LaSbF₈ (P2₁/m) by r2SCAN -> C11 36.9 GPa, C12 21.2 GPa, C13 24.2 GPa, C22 59.8 GPa, C23 25.8 GPa, C33 65.4 GPa
C₉H₁₃NOS₂ (P2₁/m) by r2SCAN+rVV10 -> volume per atom 9.3 Å³ per atom
Zn₃BeO₄ (Pmn2₁), Li substitutional on Zn (Li_Zn), site 2a at 0 0.15 0 by r2SCAN with HSE06 band edges (remark: further charges may be stable) -> E(0/−) - E_VBM 0.67 eV, E_CBM - E(0/−) 2.82 eV
Ba8Au3Zn (R-3m) by r2SCAN+rVV10 -> volume magnetization μ_0M 0.012 T, spin polarization P at the Fermi energy 1 %
Ta₄SiAs₃ (Pmm2) by r2SCAN+rVV10 -> volume per atom 17.1 Å³ per atom
tin sesquiselenide (R3̄c), (0001) surface plane, 6.5 Å film by r2SCAN -> surface ionization potential (IP) 5.22 eV
CdZnTe₂ (R3m) by r2SCAN and r2SCAN+rVV10 (remark: signs depend on the cell's orientation) -> lattice-mediated part of the Pockels coefficient r33 -0.35 pm/V, lattice-mediated part of the Pockels coefficient r22 0.37 pm/V, lattice-mediated part of the Pockels coefficient r51 0.34 pm/V, lattice-mediated part of the Pockels coefficient r13 0.12 pm/V
LiAgZnF4 (Imma) by HSE06 -> calculated E_gap 3.79 eV
cubic Sc2O3 (Ia-3), Si on Sc's site next to a vacancy of Sc by PBE0 (remark: the host may rearrange around Si_Sc–v_Sc(+1)) -> E(+/2−) - E_VBM 2.18 eV
Hf₂ZrN (C2) by PET-OMat-S (machine-learned potential) -> volume per atom 17.7 Å³ per atom
KBiP2Se6 (P21) by r2SCAN shifted to the HSE06 gap + spin-orbit coupling -> refractive index n (λ → ∞) 2.87, high-frequency dielectric constant ε_∞ 8.23, index of refraction at 589 nm 3.66, Δn (long-wavelength limit) 0.087, Δn(589 nm) 0.230, direct absorption edge (α = 1 μm⁻¹) 1.97 eV
Ti(SeO₃)₂ (P2₁/c), hole carriers by HSE06 + spin-orbit coupling -> thermoelectric power at 900 K and a carrier density of 1e+18 cm⁻³ 855 uV/K, thermoelectric power at 900 K and a carrier density of 1e+19 cm⁻³ 657 uV/K, thermoelectric power at 900 K and a carrier density of 1e+20 cm⁻³ 458 uV/K, thermoelectric power at 900 K and a carrier density of 1e+21 cm⁻³ 260 uV/K